Simulation summary

Ga8O18B4 in Cm by DFT (r2SCAN) -> density 4.35 g/cm³, energy above competing phases 31 meV/atom, cohesive energy 5.51 eV/atom
A15 W3Si in Pm-3n by DFT (r2SCAN) -> density 16.22 g/cm³, cohesive energy 7.20 eV/atom, states at Fermi level 0.382 per eV per atom; vs expt.: density = 16.2 g/cm³ (X-ray)
NbZr3C2N2 in R-3m by DFT (r2SCAN) -> density 7.18 g/cm³, energy above competing phases 6 meV/atom, cohesive energy 7.45 eV/atom, states at Fermi level 0.30 per eV per atom
FeZn2 in Cmcm by DFT (r2SCAN) -> density 7.91 g/cm³